ZrSc2S4 (space group Cmmm) by r2SCAN-L -> average volume per atom 19.7 Å³/atom
Fm-3m NiSi2(111) on P2/c LuTaO4(010) by r2SCAN+rVV10 -> shortest nearest-neighbor distance across the interface 1.77 Å, interface dipole barrier 1.16 eV
SnCuAs2 (space group I-42d) by DFT (r2SCAN) -> electric field gradient (EFG) V_zz at arsenic nuclei -12.8 ×10²¹ V/m², EFG asymmetry (As) 0.61, magnitude of the As quadrupole coupling constant 96.6 MHz, highest As NQR frequency 51.2 MHz
ZrPt3Rb2S6 (space group Fmmm) by DFT (r2SCAN) -> electric field gradient (EFG) V_zz at zirconium nuclei -5.21 ×10²¹ V/m², EFG asymmetry (Zr) 0.04, magnitude of the Zr quadrupole coupling constant 22.2 MHz, highest Zr NQR frequency 6.65 MHz
C18H16Cl2N4Pd (space group P-1) by r2SCAN+rVV10 -> ΔE_hull 224 meV per atom, E_coh 5.01 eV per atom, ρ 1.86 g cm⁻³
Li2BeBr4 (space group I-42m) by DFT (r2SCAN) -> softest optical mode frequency at q = 0 (negative if unstable) 47.63 cm-1, one-third of the trace of the high-frequency dielectric tensor 2.758, directionally averaged long-wavelength refractive index 1.661, n_e − n_o 0.009
V4KCs3N8 (space group P-4m2) by hybrid DFT (HSE06) -> ρ 4.455 g cm⁻³, mean nearest-neighbour (NN) spacing 2.187 Å, lattice parameter a 5.835 Å, c 8.251 Å, average distance d_avg from Cs to the 20 nearest atoms 3.485 Å, average distance d_avg from K to the 20 nearest atoms 3.471 Å
KC2N2I (space group C2/m) by r2SCAN + spin-orbit coupling -> spin splitting of the valence band 0.00 meV, coefficient α of the SOC-induced valence-band spin splitting 0.00 eV Å, spin splitting of the conduction band 0.00 meV, CB spin-splitting coefficient α 0.00 eV Å
SrPd2SiSb (space group I4mm) by DFT (r2SCAN) -> softest optical mode frequency at q = 0 (negative if unstable) 45.12 cm-1
Hf2PdAg3 (space group P4mm) by AM05 -> DOS near E_F (about ±0.2 eV) 0.477 states/eV per atom
NiTi3Sn2P6O24 (space group R3) by r2SCAN+U and HSE06 -> highest thickness-shear piezoelectric coupling K² 1.2 %, largest effective e_31 of a substrate-clamped film 0.22 C/m², largest energy harvesting figure of merit e_31,f²/ε 0.43 GPa
Cu3Sc3Sb4 (space group I-43d) by DFT (r2SCAN) -> bulk elastic modulus 87 GPa
InBSb2 (space group P-4m2), -1% uniaxial deformation along [100] by PET-OMat-S (machine-learned potential) -> softest optical mode frequency at q = 0 (negative if unstable) 28.87 cm-1
LaPd4Au (space group Cmmm) by DFT (r2SCAN) -> DOS at E_F 0.47 per eV per atom
Ru6TiSc5 (space group Cmmm) by DFT (r2SCAN) -> ε″ (interband, 0.5 eV) 26, ε″ (interband, 0.75 eV) 14, ε″ (interband, 1 eV) 5.3, ε″ (interband, 1.25 eV) 3.0, ε″ (interband, 1.5 eV) 6.1, ε″ (interband, 2 eV) 13
Ta4BaO6 (space group P4/mmm) by DFT (r2SCAN) -> wavelength of the reflectance dip 400 nm, minimum reflectance of the dip 28 %
Al4RuCa (space group Pmma) by DFT (r2SCAN) -> plasma frequency ω_p 3.95 eV, rms Fermi velocity ⟨v_F²⟩^(1/2) 4.95 ×10⁵ m/s, ρ_0λ product 16.8 ×10⁻¹⁶ Ω m², ħω_p,min 2.47 eV, ω_p,max 4.87 eV, ρλ product along the best axis 11.4 ×10⁻¹⁶ Ω m²
Ti2CaN3 (space group P-3m1) by phonons alone in r2SCAN, at 300 K -> electronic mean free path ℓ at T = 300 K calculated with r²SCAN 2.4 nm
BaSCNCl (space group P21/m), conduction electrons by HSE06 + spin-orbit coupling -> thermopower at 300 K for a doping level of 1e+18 cm⁻³ -602 μV/K, thermopower at 300 K for a doping level of 1e+19 cm⁻³ -404 μV/K, thermopower at 300 K for a doping level of 1e+20 cm⁻³ -217 μV/K, thermopower at 300 K for a doping level of 1e+21 cm⁻³ -74 μV/K
Mg4Sr3Si4 (space group Immm) by DFT (r2SCAN) -> perceptual lightness L* 78, CIELAB a* -2, CIELAB b* -6, CIELAB chroma 6
Ti3MgSr4O12 (space group Im-3m) by DFT (r2SCAN) -> reflectance (λ = 450 nm) 13 %, reflectance (λ = 550 nm) 10 %, reflectance (λ = 633 nm) 7 %, reflectance (λ = 650 nm) 7 %
PtSbSe (space group P213) by DFT (r2SCAN) -> average volume per atom 21.7 Å³/atom
MgHfIrAl (space group F-43m) by DFT (r2SCAN) -> mean atoms-in-molecules (AIM) basin volume for Mg 5.4 Å³, mean atoms-in-molecules (AIM) basin volume for Hf 14.6 Å³, mean atoms-in-molecules (AIM) basin volume for Ir 34.7 Å³, mean atoms-in-molecules (AIM) basin volume for Al 10.5 Å³
La12GeSi6 (space group Im-3) by DFT (r2SCAN) -> electron population outside the atomic regions per formula unit 0.56
TaBiK2O6 (space group Fm-3m) by G0W0 with spin-orbit coupling -> calculated electronic band gap 2.72 eV
Ba2SiO4 (space group Fddd) by DFT-PBEsol -> softest optical mode frequency at q = 0 (negative if unstable) 35.40 cm-1
GdLiS2 (space group R-3m) by hybrid DFT (HSE06) -> magnetic moment per atom 1.75 μB per atom
Pd8Ru (space group I4/mmm) by r2SCAN + spin-orbit coupling -> MAE density 0.70 MJ/m³, magneto-crystalline anisotropy energy E_MCA 0.59 meV per magnetic atom, μ₀H_a 3.6 T, magnetic hardness parameter κ 1.92, upper limit of the energy product 48 kJ/m³, spin magnetization 0.49 T
CdMgSe2 (space group R3m), at the lattice parameters of MgZnSe2 by DFT-PBEsol -> calculated electronic band gap 1.52 eV
Ba4Bi3F17 (space group P1) by DFT (r2SCAN) -> m_e* 16.00 m_e
Sn12Ga4Ba (space group Im-3) by DFT (r2SCAN) -> heat of formation -0.03 eV per atom
NbAgO3 (space group R3c) by r2SCAN+rVV10 -> ρ 6.82 g cm⁻³, E_compound − E_competing phases -7 meV per atom, E_coh 5.82 eV per atom; vs measured: NbAgO3 (phase not stated): density 6.8 g/cm³ (theoretical (X-ray) density)